Calculated properties

TaV$_3$CN$_3$ (space group No. 99) | r2SCAN | unit-cell volume: 74.71 Å³ | number of formula units Z: 1
HfNbGe2 (space group R-3m) | optB88-vdW | unit cell volume (hexagonal axes, Z = 3): 230.9 Å³ | volume per atom: 19.24 Å³
Sc₃PbN (scandium lead nitride) (space group Pm-3m, #221) | r2SCAN | unit-cell volume: 89.40 Å³ | number of atoms in the cell: 5 | volume per atom: 17.88 Å³
KTlTe$_2$ (space group No. 140) | r2SCAN+rVV10 | cell volume V (Z = 4): 548.6 Å³ | volume per atom: 34.29 Å³
BaLaIr$_4$ (space group No. 216) | PBE | unit cell volume (24 atoms): 477.1 Å³
Ti$_4$O (space group No. 221) | r2SCAN | unit cell volume: 71.33 Å³ | number of atoms in the cell: 5 | volume per atom: 14.27 Å³
In3AlP2Sb2 (space group Amm2) | PET-MAD-S 1.6 (machine-learned potential) | conventional cell volume: 458.2 Å³ | number of formula units Z: 2
VTe$_2$ (space group No. 12) | r2SCAN+rVV10 | unit cell volume (Z = 2): 155.3 Å³
SrCaSn$_2$O$_6$ (space group No. 123) | PBEsol | unit cell volume: 132.2 Å³ | number of formula units Z: 1
HfAuZn$_4$ (space group No. 191) | PET-MAD-S 1.6 (machine-learned potential) | volume of the unit cell (Z = 1): 93.63 Å³ | volume per atom: 15.61 Å³
ZrSi3O8 (space group P-4m2) | PET-OMAD-S+D3(BJ) (machine-learned potential) | volume of the unit cell (12 atoms): 238.2 Å³
Na$_3$NiO$_2$ (space group No. 136) | mBEEF | unit-cell volume (12 atoms): 180.4 Å³ | volume per atom: 15.03 Å³
MgCuHfO$_4$ (space group No. 74) | PBEsol | cell volume (Z = 4): 322.5 Å³
B2 PdCu | r2SCAN | unit-cell volume: 26.46 Å³ | number of atoms in the cell: 2
defect chalcopyrite ZnGa2Te4 (space group I-4) | PBEsol | conventional cell volume (14 atoms): 414.2 Å³
CdZnSeTe (space group No. 156) | MACE-MPA-0 (machine-learned potential) | volume of the unit cell (4 atoms): 119.6 Å³ | volume per atom: 29.89 Å³
Ti$_5$Co (space group No. 63) | r2SCAN | cell volume: 381.6 Å³ | number of atoms in the cell: 24
SrPdO3 (space group P6322) | PBEsol | conventional cell volume: 150.0 Å³ | number of atoms in the cell: 10 | volume per atom: 15.00 Å³
RbCu$_3$O$_2$ (space group No. 164) | r2SCANh | cell volume (Z = 1): 117.8 Å³
stannite Cu$_2$CdGeTe$_4$ | PET-OMAD-S (machine-learned potential) | unit cell volume (16 atoms): 450.2 Å³
GaAlSbAs (space group No. 6) | LDA | volume of the conventional unit cell (8 atoms): 200.6 Å³ | volume per atom: 25.08 Å³
ecandrewsite (ZnTiO$_3$) | r2SCANh | conventional cell volume (hexagonal axes): 306.9 Å³ | number of formula units Z: 6
Al$_3$PAs$_2$ (space group No. 5) | r2SCAN+rVV10 | conventional cell volume: 526.3 Å³ | number of atoms in the cell: 24
La$_{21}$Fe$_8$C$_{12}$Bi$_7$ (space group No. 225) | r2SCAN | cell volume: 4614 Å³ | number of atoms in the cell: 192